We ran DFT-HSE06 on V_Sc in ScSiTe3 (space group P-31m, no. 162) (remark: further charges may be stable) and found that its donor level (+1/0) above Ev is 0.57 eV, its donor level (+1/0) below Ec is 0.67 eV, its acceptor level (0/−1) above Ev is 0.68 eV, its acceptor level (0/−1) below Ec is 0.56 eV, its double acceptor level (−1/−2) above Ev is 1.01 eV and its double acceptor level (−1/−2) below Ec is 0.23 eV.
We ran r2SCAN+U on Ca2BiMnO6 (space group Cmc21, no. 36) and found that its average on-site harmonic force constant for calcium is 122 N/m, its average on-site harmonic force constant for bismuth is 247 N/m, its average on-site harmonic force constant for manganese is 673 N/m and its average on-site harmonic force constant for oxygen is 194 N/m.
When Ca2Pt3Zn (space group R-3m, no. 166) is calculated with DFT-r2SCAN, the size of the Zn NMR quadrupolar coupling CQ is 21.9 MHz and the highest ν_NQR(Zn) is 6.56 MHz.
We ran r2SCAN+rVV10 on CsBiGeI6 (space group P312) and found that its conduction-band effective mass parallel to the ab plane is 2.0 m_0 and its effective mass of electrons along the crystallographic c axis is 2.2 m_0.
When La3Pt7B2 (space group R-3m, no. 166) is calculated with DFT-r2SCAN, the C11 is 269 GPa, the C12 is 118 GPa, the C13 is 120 GPa, the C33 is 253 GPa, the C44 is 52.4 GPa and the C14 is 6.2 GPa.
When SmSnF7 (space group P21/c) (at 600 K) is calculated with DFT-r2SCAN, the lattice thermal conductivity along the a axis within a single 100 nm grain is 1.2 W/m·K, the lattice contribution to the thermal conductivity along b within one grain of size 100 nm is 1.2 W/m·K and the phonon thermal conductivity in the c direction inside one 100 nm grain is 1.3 W/m·K.
We ran r2SCAN+rVV10 on Na2HgSiS4 (space group I-4) and found that its ΔE(VB1–VB2) is 0.27 eV.
We ran DFT-r2SCAN on ZrNiP (space group P-6m2, no. 187) and found that its average Zr Bader charge is 1.74 e, its average Ni Bader charge is -0.61 e and its average P Bader charge is -1.14 e.
When a statistically disordered mixed crystal of GaSe1−xSx (x = 0.25) (space group P63/mmc, no. 194) is calculated with r2SCAN+rVV10, the average Ga–Se nearest-neighbor distance is 2.45 Å and the average Ga–S nearest-neighbor distance is 2.34 Å.
When the Mg6In2N(111) surface (space group Fm-3m, no. 225) (20.4 Å slab) is calculated with DFT-r2SCAN, the ⟨dNN⟩ is 2.370 Å, the slab thickness between the outermost nuclei is 18.34 Å and the min. internuclear distance is 2.149 Å.
We ran DFT-r2SCAN on Ga on Al's site next to a vacancy of Al in wurtzite AlN (space group P63mc) (remark: Ga_Al–v_Al can rearrange into a lower defect; v_Al can rearrange into a lower defect) and found that its complex binding energy (Ga_Al⁰ + V_Al⁺¹ → (Ga_Al-V_Al)⁺¹, isolated defects minus complex) is 0.02 eV, its complex binding energy (Ga_Al⁰ + V_Al⁰ → (Ga_Al-V_Al)⁰, isolated defects minus complex) is 0.01 eV, its complex binding energy (Ga_Al⁰ + V_Al⁻¹ → (Ga_Al-V_Al)⁻¹, isolated defects minus complex) is 0.00 eV, its complex binding energy (Ga_Al⁰ + V_Al⁻² → (Ga_Al-V_Al)⁻², isolated defects minus complex) is 0.01 eV and its complex binding energy (Ga_Al⁰ + V_Al⁻³ → (Ga_Al-V_Al)⁻³, isolated defects minus complex) is -0.01 eV.
When InAl3AsSb3 (space group Cm) (+3% biaxial strain in the (001) plane) is calculated with r2SCAN+D4, the V/N is 30 Å³/atom.
When NbPtGa (space group F-43m) is calculated with DFT-r2SCAN, the ωLO,max is 240 cm-1.
When SrGaGeH (space group P3m1, no. 156) is calculated with DFT-r2SCAN, the number of electrons in occupied 4s states per Ga atom is 1.1, the mean energy of the filled gallium 4s states measured from the valence band edge is -7.34 eV, the number of electrons in occupied 4p states per Ga atom is 2.2, the mean energy of the filled gallium 4p states measured from the valence band edge is -3.85 eV, the number of electrons in occupied 4s states per Ge atom is 1.3 and the mean energy of the filled germanium 4s states measured from the valence band edge is -8.37 eV.
When Cs3FeO3 (space group P21/c, no. 14) is calculated with DFT-HSE06, the calculated minimum direct energy gap is 3.51 eV.
When AgPdTi2F11 (space group C2/m) is calculated with DFT-HSE06, the calculated energy gap is 2.9 eV.
We ran r2SCAN+rVV10 on non-crystalline As45Ge25Se30 (remark: a learned potential made the glass) and found that its mass density is 4.70 g/cm^3.
We ran r2SCAN+rVV10 shifted to the HSE06 gap on C30H22N2S6 (space group P-1, no. 2) and found that its RI (long-wavelength limit) is 2.48, its ε_inf is 6.15, its refractive index at a wavelength of 589 nm is 2.25, its birefringence Δn at long wavelengths is 0.910, its birefringence at 589 nm is 1.014 and its direct-transition absorption onset at α = 1 × 10⁴ cm⁻¹ is 0.59 eV.
We ran r2SCAN+rVV10 on Ca4InSnP2 (space group Amm2) and found that its average interband dielectric loss factor ε″ over the 800–2500 nm band is 14.
When LaNiGeSi2 (space group I4mm, no. 107) is calculated with DFT-r2SCAN, the unscreened free-carrier plasma energy ħω_p is 4.40 eV, the smallest principal value of unscreened ħω_p is 2.34 eV, the ħω of the lowest plasmon is 15.80 eV, the solar absorptance αs (opaque) is 41 %, the fraction of daylight transmitted by a 10-nm-thick film is 18 % and the spectral width of the hyperbolic regime is 0.00 eV.
When KTl3In2I6 (space group C2/m, no. 12) is calculated with r2SCAN+rVV10, the average atomic basin volume of potassium from Bader analysis is 22.4 Å^3, the average atomic basin volume of thallium from Bader analysis is 33.9 Å^3, the average atomic basin volume of indium from Bader analysis is 32.5 Å^3 and the average atomic basin volume of iodine from Bader analysis is 52.1 Å^3.
When TlSc3(BO3)4 (space group R32, no. 155) is calculated with DFT-r2SCAN, the u_rms,∥c(Tl, 298 K) is 0.084 Å, the rms displacement of Tl perpendicular to c at 298 K is 0.079 Å, the u_rms,∥c(Sc, 298 K) is 0.072 Å, the rms displacement of Sc perpendicular to c at 298 K is 0.066 Å, the u_rms,∥c(B, 298 K) is 0.084 Å and the rms displacement of B perpendicular to c at 298 K is 0.069 Å.
When the Al0.75Ga0.25As0.75Sb0.25–Ge heterointerface, strained to Ge (110) is calculated with HSE06 + spin-orbit coupling, the valence band lineup (Al0.75Ga0.25As0.75Sb0.25 measured from Ge) is -0.628 eV, the calculated bandgap of Al0.75Ga0.25As0.75Sb0.25 is 1.275 eV and the calculated bandgap of Ge is 0.716 eV.
We ran DFT-HSE06 on V_O in non-crystalline Al0.4286N0.1429O0.4286 (mean across sites) (remark: this method missed its lab check in oxides; a learned potential made the glass; only 2 of 6 sites gave a value) and found that its vertical transition level (-1 → -2) relative to the valence band maximum is 5.75 eV and its vertical trap depth below the conduction band edge for q = -1 → -2 is -0.92 eV.